First-principles data

FeI4Mn (space group P-42c) was studied in r2SCAN+U+rVV10, where its average partial charge on manganese by Bader partitioning equals 1.16 e, its average partial charge on iron by Bader partitioning equals 1.03 e and its average partial charge on iodine by Bader partitioning equals -0.55 e.
MnSn2F6 (space group C2/c) was studied in r2SCAN+U+rVV10, where its average partial charge on manganese by Bader partitioning equals 1.64 e, its average partial charge on tin by Bader partitioning equals 1.63 e and its average partial charge on fluorine by Bader partitioning equals -0.82 e.
fluorite-type NiSi2 was studied in r²SCAN, where its average partial charge on nickel by Bader partitioning equals -0.97 e and its average partial charge on silicon by Bader partitioning equals 0.48 e.
Within r²SCAN, CaNiPt (space group Imma) is found to have an average partial charge on calcium by Bader partitioning of 1.34 e, an average partial charge on nickel by Bader partitioning of -0.24 e and an average partial charge on platinum by Bader partitioning of -1.11 e.
Within r²SCAN, CoSiY2 (space group P2_1/m) is found to have an average partial charge on yttrium by Bader partitioning of 1.54 e, an average partial charge on cobalt by Bader partitioning of -1.34 e and an average partial charge on silicon by Bader partitioning of -1.73 e.
Within r²SCAN, AgMgO8S2 (space group P-1) is found to have an average partial charge on silver by Bader partitioning of 1.10 e, an average partial charge on magnesium by Bader partitioning of 1.80 e, an average partial charge on sulfur by Bader partitioning of 4.10 e and an average partial charge on oxygen by Bader partitioning of -1.39 e.
Ba4PoSe3 (space group Pmmm) was studied in r2SCAN+rVV10, where its average partial charge on barium by Bader partitioning equals 1.42 e, its average partial charge on polonium by Bader partitioning equals -1.34 e and its average partial charge on selenium by Bader partitioning equals -1.45 e.
Al3Cu4La2Sn (space group P-4m2) was studied in r²SCAN, where its average partial charge on lanthanum by Bader partitioning equals 1.49 e, its average partial charge on copper by Bader partitioning equals -1.30 e, its average partial charge on aluminum by Bader partitioning equals 0.87 e and its average partial charge on tin by Bader partitioning equals -0.41 e.
Within r²SCAN, Rh8Ru2V (space group C2/m) is found to have an average partial charge on vanadium by Bader partitioning of 1.29 e, an average partial charge on ruthenium by Bader partitioning of 0.18 e and an average partial charge on rhodium by Bader partitioning of -0.21 e.
AlSe2 (space group C2/m) was studied in r2SCAN+rVV10, where its average partial charge on aluminum by Bader partitioning equals 2.21 e and its average partial charge on selenium by Bader partitioning equals -1.11 e.
Within r²SCAN, Co4Sc5Si10 (space group P4/mbm) is found to have an average partial charge on scandium by Bader partitioning of 1.56 e, an average partial charge on cobalt by Bader partitioning of -1.16 e and an average partial charge on silicon by Bader partitioning of -0.32 e.
Within r2SCAN+rVV10, BaCu2LaSb2 (space group P-3m1) is found to have an average partial charge on barium by Bader partitioning of 1.28 e, an average partial charge on lanthanum by Bader partitioning of 1.49 e, an average partial charge on copper by Bader partitioning of -0.36 e and an average partial charge on antimony by Bader partitioning of -1.03 e.
Fe4P12Pa (space group Im-3) was studied in r²SCAN, where its average partial charge on protactinium by Bader partitioning equals 1.88 e, its average partial charge on iron by Bader partitioning equals 0.26 e and its average partial charge on phosphorus by Bader partitioning equals -0.24 e.
AlOCl (space group Pmmn) was studied in r2SCAN+rVV10, where its average partial charge on aluminum by Bader partitioning equals 2.56 e, its average partial charge on oxygen by Bader partitioning equals -1.73 e and its average partial charge on chlorine by Bader partitioning equals -0.83 e.
CrMg14MnO16 (space group Pmmm) was studied in r2SCAN+U, where its average partial charge on magnesium by Bader partitioning equals 1.74 e, its average partial charge on manganese by Bader partitioning equals 1.46 e, its average partial charge on chromium by Bader partitioning equals 1.42 e and its average partial charge on oxygen by Bader partitioning equals -1.71 e.
BiGeKS3 (space group P2_1/m) was studied in r2SCAN+rVV10, where its average partial charge on potassium by Bader partitioning equals 0.83 e, its average partial charge on bismuth by Bader partitioning equals 1.38 e, its average partial charge on germanium by Bader partitioning equals 0.73 e and its average partial charge on sulfur by Bader partitioning equals -0.98 e.
Ga4Sc3 (space group I4/mmm) was studied in r²SCAN, where its average partial charge on scandium by Bader partitioning equals 1.44 e and its average partial charge on gallium by Bader partitioning equals -1.08 e.
Hg2Sb4Sr3 (space group C2/m) was studied in r2SCAN+rVV10, where its average partial charge on strontium by Bader partitioning equals 1.41 e, its average partial charge on mercury by Bader partitioning equals -0.38 e and its average partial charge on antimony by Bader partitioning equals -0.87 e.
Within r2SCAN+rVV10, MgSn3Br2Cl6 (space group C2/m) is found to have an average partial charge on magnesium by Bader partitioning of 1.74 e, an average partial charge on tin by Bader partitioning of 1.30 e, an average partial charge on bromine by Bader partitioning of -0.59 e and an average partial charge on chlorine by Bader partitioning of -0.75 e.
BiSbZr6 (space group Pm-3) was studied in r²SCAN, where its average partial charge on zirconium by Bader partitioning equals 0.54 e, its average partial charge on bismuth by Bader partitioning equals -1.54 e and its average partial charge on antimony by Bader partitioning equals -1.70 e.
Within r²SCAN, Ge2IrLa2 (space group C2/m) is found to have an average partial charge on lanthanum by Bader partitioning of 1.44 e, an average partial charge on iridium by Bader partitioning of -1.46 e and an average partial charge on germanium by Bader partitioning of -0.70 e.
Within r²SCAN, Al4InRhY (space group P4/mmm) is found to have an average partial charge on yttrium by Bader partitioning of 1.39 e, an average partial charge on rhodium by Bader partitioning of -4.29 e, an average partial charge on indium by Bader partitioning of -0.98 e and an average partial charge on aluminum by Bader partitioning of 0.97 e.
Within r²SCAN, GaO16Rh3Sr8 (space group I-42m) is found to have an average partial charge on strontium by Bader partitioning of 1.60 e, an average partial charge on gallium by Bader partitioning of 2.01 e, an average partial charge on rhodium by Bader partitioning of 1.66 e and an average partial charge on oxygen by Bader partitioning of -1.24 e.
Within r²SCAN, AgGaLa (space group C2/m) is found to have an average partial charge on lanthanum by Bader partitioning of 1.47 e, an average partial charge on silver by Bader partitioning of -0.82 e and an average partial charge on gallium by Bader partitioning of -0.64 e.
Within r2SCAN+rVV10, ordered Cs0.5Na0.5GaCl4 (space group R-3) is found to have an average partial charge on cesium by Bader partitioning of 0.89 e, an average partial charge on sodium by Bader partitioning of 0.89 e, an average partial charge on gallium by Bader partitioning of 1.65 e and an average partial charge on chlorine by Bader partitioning of -0.64 e.
Ga3Y5 (space group C2/m) was studied in r²SCAN, where its average partial charge on yttrium by Bader partitioning equals 1.33 e and its average partial charge on gallium by Bader partitioning equals -2.21 e.
BaGeSe2 (space group C2/c) was studied in r2SCAN+rVV10, where its average partial charge on barium by Bader partitioning equals 1.45 e, its average partial charge on germanium by Bader partitioning equals 0.67 e and its average partial charge on selenium by Bader partitioning equals -1.06 e.
Within r²SCAN, LaO13Pb4Sb3 (space group R3m) is found to have an average partial charge on lead by Bader partitioning of 1.38 e, an average partial charge on lanthanum by Bader partitioning of 2.20 e, an average partial charge on antimony by Bader partitioning of 3.09 e and an average partial charge on oxygen by Bader partitioning of -1.31 e.
Zn5Ga2 (space group Ibam) was studied in r²SCAN, where its average partial charge on zinc by Bader partitioning equals -0.01 e and its average partial charge on gallium by Bader partitioning equals 0.02 e.
Within r²SCAN, Li5ScSn6 (space group P2/m) is found to have an average partial charge on lithium by Bader partitioning of 0.87 e, an average partial charge on scandium by Bader partitioning of 1.40 e and an average partial charge on tin by Bader partitioning of -0.96 e.
C15H12F2O2 (space group P-1) was studied in r2SCAN+rVV10, where its average partial charge on carbon by Bader partitioning equals 0.19 e, its average partial charge on hydrogen by Bader partitioning equals 0.07 e, its average partial charge on oxygen by Bader partitioning equals -1.18 e and its average partial charge on fluorine by Bader partitioning equals -0.69 e.
La3YSn12 (space group P4/mmm) was studied in r²SCAN, where its average partial charge on lanthanum by Bader partitioning equals 1.34 e, its average partial charge on yttrium by Bader partitioning equals 1.57 e and its average partial charge on tin by Bader partitioning equals -0.47 e.